Computed values

## Zn2SiO4 phase III, zinc vacancy
r²SCAN with HSE06 band edges results
zero-phonon line energy E_ZPL for capture of an electron by the defect with charge -1: 2.34 eV
Franck-Condon shift d_FC for capture of an electron by a center of charge -1: 1.19 eV
mean phonon energy ħω for electron capture at q = -1: 75 meV
HR factor S, lower limit (e⁻ capture, charge state -1): 15.9
classical energy barrier to non-radiative electron capture by the defect in charge state -1: 0.28 eV
peak photon energy emitted if electron capture by the -1 charge state is radiative: 1.15 eV

## CaAs2O6 in P-31m, W on As's site
r²SCAN with HSE06 band edges results
remark: further charges may be stable
ZPL position for hole capture by a center of charge 0: 3.68 eV

## 1T-HfSe2 in P-3m1, #164, hafnium vacancy
r²SCAN+rVV10 with HSE06 band edges results
ZPL position for hole capture by a center of charge -1: 0.65 eV
d_FC (hole capture, initial charge state -1): 0.79 eV
average phonon energy for hole capture in charge state -1: 4 meV
lower bound to the Huang-Rhys S factor for hole capture at a centre in charge state -1: 202.0
classical hole capture barrier (q = -1): 0.01 eV

## LaPS4 in I41/acd, #142, substitutional hafnium impurity at the lanthanum site, 8a site at (0, 0.25, 0.38)
r²SCAN+rVV10 with HSE06 band edges results
remark: further charges may be stable
ZPL position for hole capture by a center of charge -1: 2.46 eV
d_FC (hole capture, initial charge state -1): 1.00 eV
average phonon energy for hole capture in charge state -1: 24 meV
lower bound to the Huang-Rhys S factor for hole capture at a centre in charge state -1: 42.0
classical hole capture barrier (q = -1): 0.54 eV
peak photon energy emitted if hole capture by the -1 charge state is radiative: 1.46 eV

## chalcopyrite BeSnP2, hydrogen interstitial
r²SCAN with HSE06 band edges results
ZPL position for hole capture by a center of charge -1: 0.83 eV
d_FC (hole capture, initial charge state -1): 0.22 eV
average phonon energy for hole capture in charge state -1: 31 meV
lower bound to the Huang-Rhys S factor for hole capture at a centre in charge state -1: 7.1
classical hole capture barrier (q = -1): 0.42 eV
peak photon energy emitted if hole capture by the -1 charge state is radiative: 0.61 eV

## Sr3Al3Ge2SbO14 in P321, Sr vacancy
r²SCAN with HSE06 band edges results
remark: further charges may be stable
zero-phonon line energy E_ZPL for capture of an electron by the defect with charge -1: 3.31 eV
Franck-Condon shift d_FC for capture of an electron by a center of charge -1: 1.50 eV
mean phonon energy ħω for electron capture at q = -1: 64 meV
HR factor S, lower limit (e⁻ capture, charge state -1): 23.4
classical energy barrier to non-radiative electron capture by the defect in charge state -1: 0.55 eV
peak photon energy emitted if electron capture by the -1 charge state is radiative: 1.81 eV

## Zn4SeS3 in P-43m, #215, antisite selenium on the zinc sublattice
DFT-HSE06 results
ZPL position for hole capture by a center of charge -1: 2.19 eV
d_FC (hole capture, initial charge state -1): 1.39 eV
average phonon energy for hole capture in charge state -1: 15 meV
lower bound to the Huang-Rhys S factor for hole capture at a centre in charge state -1: 94.1
classical hole capture barrier (q = -1): 0.11 eV
peak photon energy emitted if hole capture by the -1 charge state is radiative: 0.80 eV

## CsSbF6 in R-3, #148, substitutional silicon impurity at the antimony site
r²SCAN with HSE06 band edges results
zero-phonon line energy E_ZPL for capture of an electron by the defect with charge 0: 3.20 eV
Franck-Condon shift d_FC for capture of an electron by a center of charge 0: 2.32 eV
mean phonon energy ħω for electron capture at q = 0: 66 meV
classical energy barrier to non-radiative electron capture by the defect in charge state 0: 0.08 eV

## GaAlN2 in Pmc21, #26, antisite nitrogen on the aluminum sublattice
r²SCAN with HSE06 band edges results
ZPL position for hole capture by a center of charge 0: 2.31 eV
d_FC (hole capture, initial charge state 0): 0.55 eV
average phonon energy for hole capture in charge state 0: 67 meV
lower bound to the Huang-Rhys S factor for hole capture at a centre in charge state 0: 8.3
classical hole capture barrier (q = 0): 1.40 eV
peak photon energy emitted if hole capture by the 0 charge state is radiative: 1.76 eV

## BaGeTeO6 in P312, Ge on Te's site
r²SCAN with HSE06 band edges results
zero-phonon line energy E_ZPL for capture of an electron by the defect with charge -1: 2.60 eV
Franck-Condon shift d_FC for capture of an electron by a center of charge -1: 1.78 eV
mean phonon energy ħω for electron capture at q = -1: 64 meV
HR factor S, lower limit (e⁻ capture, charge state -1): 27.9
classical energy barrier to non-radiative electron capture by the defect in charge state -1: 0.09 eV

## Ba2SrTeO6 in R-3, Ba vacancy
r²SCAN with HSE06 band edges results
remark: further charges may be stable
zero-phonon line energy E_ZPL for capture of an electron by the defect with charge -1: 3.91 eV
Franck-Condon shift d_FC for capture of an electron by a center of charge -1: 1.41 eV
mean phonon energy ħω for electron capture at q = -1: 52 meV
HR factor S, lower limit (e⁻ capture, charge state -1): 27.3
classical energy barrier to non-radiative electron capture by the defect in charge state -1: 1.10 eV
peak photon energy emitted if electron capture by the -1 charge state is radiative: 2.50 eV

## SrMoO4 in P21/c, #14, substitutional lanthanum impurity at the strontium site
r²SCAN with HSE06 band edges results
remark: further charges may be stable
ZPL position for hole capture by a center of charge 0: 4.81 eV
d_FC (hole capture, initial charge state 0): 1.23 eV
average phonon energy for hole capture in charge state 0: 67 meV
lower bound to the Huang-Rhys S factor for hole capture at a centre in charge state 0: 18.4
classical hole capture barrier (q = 0): 2.62 eV
peak photon energy emitted if hole capture by the 0 charge state is radiative: 3.58 eV